| Compound | Symmetry | Method | Electronic heat capacity coefficient γ$_{el}$ [mJ/(mol K²)] |
|---|---|---|---|
| ScWC$_{2}$ | P6$_{3}$/mmc | PBEsol with the coupling to phonons | 21.05 |
| Ca$_{2}$TlPb | Fm$\bar{3}$m | PBEsol with the coupling to phonons | 7.68 |
| KSn2Sb2 | R-3m | PBEsol with the coupling to phonons | 12.31 |
| TiPd$_{3}$Zn$_{2}$H | P4/mmm | PBEsol with the coupling to phonons | 9.17 |